Simulation summary

According to r²SCAN, cubic BeSm3Ca in Pm-3m (remark: 4f moments left out) has a largest atomic moment of 0.12 μB, a magnetisation of 0.08 T, a size of the spin polarisation at Fermi level of 8 % and a lead of parallel spins over the best other order of 24 meV per magnetic atom.
According to r²SCAN, Zr2Ir3Si in R-3m has a density of 13.48 g/cm³, an energy above competing phases of 44 meV/atom, a cohesive energy of 7.22 eV/atom and a states at Fermi level of 0.48 per eV per atom.
According to r2SCAN's bands fitted to HSE06's (with spin-orbit coupling), sulvanite-type VCu3Te4 in P-43m (temperature: 300, bands: hse06, carriers: electrons, doping: 19) has a band gap of the bands used, in HSE06 with spin-orbit coupling of 1.05 eV.
At the vdW-DF-cx level, InBi in P4/nmm shows a calculated band gap of 0.00 eV.